DFT results

Crystal, Symmetry, Functional, Remark, Result
GaB₅N₆, P-62m, PET-OMAD-S+D3(BJ) (machine-learned potential), -, volume of the unit cell 112.3 Å³; number of atoms in the cell 12
CaGaGeH, P3m1, PBE, -, volume of the unit cell (4 atoms) 71.65 Å³
InAl₂P₃, Cc, r2SCAN+D4, -, volume of the unit cell 525.3 Å³; number of formula units Z 4
Rb₂NaTlZn₆O₈, P2₁, r2SCAN, -, volume of the unit cell 550.8 Å³; number of atoms in the cell 36
rubidium aluminum sulfate, P-3m1, r2SCAN, -, volume of the unit cell 172.6 Å³; number of formula units Z 1
HfSi₃O₈, C2/m, r2SCAN, -, volume of the unit cell (24 atoms) 212.5 Å³; volume per atom 8.852 Å³
Ba₃MgAg₂, P4/mmm, HSE06, -, volume of the unit cell (6 atoms) 226.0 Å³; volume per atom 37.67 Å³
copper(I) iodide, P3m1, PET-OMAD-S+D3(BJ) (machine-learned potential), -, volume of the unit cell 282.0 Å³; number of atoms in the cell 12; volume per atom 23.50 Å³
AuPd, Pmmn, AM05, -, volume of the unit cell (4 atoms) 62.64 Å³
HfB₂O₅, P2₁/c, revPBE+D3, -, volume of the unit cell (Z = 4) 274.9 Å³
VSnS₄, Cmmm, PBEsol, -, volume of the unit cell 241.9 Å³; number of formula units Z 2; volume per atom 20.16 Å³
ZrSn2, Fddd, r2SCAN, -, volume of the unit cell (Z = 8) 547.9 Å³
Tl₃AsSe₄, I-43m, r2SCAN, -, volume of the unit cell 495.4 Å³; number of atoms in the cell 16
Ca3AlP3, Pnma, r2SCAN+rVV10, -, volume of the unit cell (Z = 4) 631.1 Å³
Ni5PdAgBi, Amm2, r2SCAN+rVV10, -, volume of the unit cell 213.3 Å³; number of atoms in the cell 16; volume per atom 13.33 Å³
ordered Zr₀.₅Ti₀.₅Te₀.₅SeS₀.₅, P2/m, r2SCAN+D3(BJ), -, volume of the unit cell (12 atoms) 291.8 Å³
chromium diselenide, Cmcm, optPBE-vdW, -, volume of the unit cell (Z = 4) 243.7 Å³; volume per atom 20.31 Å³
Ti₄SiC₃, P6₃/mmc, PBEsol, -, volume of the unit cell 180.8 Å³; number of atoms in the cell 16
Ag₅Au₂, I4/mmm, HSE06, -, volume of the unit cell 247.6 Å³; number of atoms in the cell 14
VInF3, Pm-3m, PBEsol, -, volume of the unit cell (Z = 1) 71.16 Å³
Hf3ZrO8, P-42m, PET-MAD-S 1.6 (machine-learned potential), -, volume of the unit cell 134.0 Å³; number of atoms in the cell 12; volume per atom 11.16 Å³
NaP5, Pnma, r2SCAN, -, volume of the unit cell 506.2 Å³; number of formula units Z 4
SrIn2P2, P63/mmc, HSE06, -, volume of the unit cell (Z = 2) 262.9 Å³
bismuth zinc titanate, P4mm, HSE06+D3, -, volume of the unit cell 130.9 Å³; number of atoms in the cell 10; volume per atom 13.09 Å³
Ac₂AgGa₇, P-4m2, r2SCAN, -, volume of the unit cell 215.4 Å³; number of atoms in the cell 10
Sc₂TaN₃O, Immm, MACE-MPA-0 (machine-learned potential), -, volume of the unit cell (Z = 2) 179.1 Å³
Ca5Mn5O13, P4/m, PET-OMat-S (machine-learned potential), not the ground state, volume of the unit cell (Z = 1) 274.1 Å³
BaMgBiH, P3m1, r2SCAN, -, volume of the unit cell (4 atoms) 107.8 Å³; volume per atom 26.94 Å³
Al₄PN₃, P-43m, LDA, -, volume of the unit cell (8 atoms) 98.58 Å³
AgBiP₂S₆, P-1, HSEsol, -, volume of the unit cell (Z = 2) 441.4 Å³; volume per atom 22.07 Å³
Rb2Ni3S4, Fmmm, r2SCAN, -, volume of the unit cell 804.2 Å³; number of atoms in the cell 36; volume per atom 22.34 Å³
Pd₄Zn₂InSn, P4/mmm, GAM, -, volume of the unit cell 134.0 Å³; number of formula units Z 1